{"formula": "cubic NiLi7", "sg": "Fm-3m", "xc": "PBEsol+DMFT", "Sommerfeld coefficient γ [mJ/(mol K²)]": 9.816}
{"formula": "tetragonal Co4Si", "sg": "I4/m", "xc": "PBEsol+DMFT", "Sommerfeld coefficient γ [mJ/(mol K²)]": 35.550}
{"formula": "AuSeO3", "sg": "P-1", "xc": "r2SCAN+rVV10", "lattice vibrational entropy at 50 K [J/(mol K)]": 20.0, "lattice vibrational entropy at 100 K [J/(mol K)]": 45.5, "lattice vibrational entropy at 200 K [J/(mol K)]": 88.5, "lattice vibrational entropy at 298 K [J/(mol K)]": 123.0, "lattice vibrational entropy at 600 K [J/(mol K)]": 197.5, "lattice vibrational entropy at 1000 K [J/(mol K)]": 258.0}
{"formula": "CaLa4Mg2", "sg": "R-3m", "xc": "r2SCAN meta-GGA", "energy above the ground-state hull [meV per atom]": 46, "crystal binding energy relative to isolated atoms [eV/atom]": 3.07, "N(EF) [per eV per atom]": 1.15, "unrenormalised electronic heat capacity coefficient [mJ/(mol K²)]": 18.90, "ρ [g/cm³]": 4.40}